{"compound": "ScSnNbO6", "space_group": "P4_2nm", "method": "r²SCAN", "conventional cell volume (18 atoms) [Å³]": 215.5}
{"compound": "Ga2NSb", "space_group": "P-4m2", "method": "GGA-PBEsol", "cell volume V (Z = 1) [Å³]": 73.42}
{"compound": "ScIrGa", "space_group": "P-62m", "method": "r²SCAN", "cell volume (Z = 3) [Å³]": 152.9}
{"compound": "Sc2HfAg", "space_group": "P4/mmm", "method": "r²SCAN", "unit cell volume [Å³]": 86.10, "number of formula units Z": 1}
{"compound": "YTe", "space_group": "P63/mmc", "method": "MACE-MPA-0 (machine-learned potential)", "unit cell volume [Å³]": 119.1, "number of formula units Z": 2}
{"compound": "BaZn2Sn2", "space_group": "P4/nmm", "method": "GGA-PBEsol", "volume of the conventional unit cell (10 atoms) [Å³]": 248.5}
{"compound": "Ca3Pd8Ga", "space_group": "R3m", "method": "r²SCAN", "volume of the conventional unit cell (hexagonal axes) [Å³]": 661.3, "number of formula units Z": 3}
{"compound": "MnFe2Pt2Ni7", "space_group": "Pmm2", "method": "PET-OMat-S (machine-learned potential)", "volume of the conventional unit cell (12 atoms) [Å³]": 144.5, "volume per atom [Å³]": 12.04}
{"compound": "GdYSb2", "space_group": "R-3m", "method": "PET-OMat-S (machine-learned potential)", "volume of the unit cell (hexagonal axes, 12 atoms) [Å³]": 364.7, "volume per atom [Å³]": 30.39}
{"compound": "Sn4N", "space_group": "Cmce", "method": "r²SCAN", "cell volume (20 atoms) [Å³]": 455.4}
{"compound": "ZrGe3O8", "space_group": "C222", "method": "rigid-ion Morse (force field)", "unit cell volume (Z = 2) [Å³]": 269.7}
{"compound": "Zr3PtS6Se2", "space_group": "P3m1", "method": "rev-vdW-DF2", "volume of the conventional unit cell [Å³]": 271.5, "number of formula units Z": 1, "volume per atom [Å³]": 22.63}
{"compound": "PuIr3B2", "space_group": "P6/mmm", "method": "r²SCAN", "cell volume V (Z = 1) [Å³]": 80.82}
{"compound": "Sn3Hg3Se5Te", "space_group": "P4mm", "method": "PET-OMAD-S (machine-learned potential)", "volume of the unit cell [Å³]": 303.4, "number of atoms in the cell": 12, "volume per atom [Å³]": 25.29}
{"compound": "SnOS", "space_group": "P2_13", "method": "GGA-PBEsol", "volume of the unit cell [Å³]": 187.6, "number of atoms in the cell": 12}
{"compound": "MgSnO3 (magnesium metastannate)", "space_group": "C2/m", "method": "r²SCAN", "unit-cell volume [Å³]": 235.9, "number of formula units Z": 4}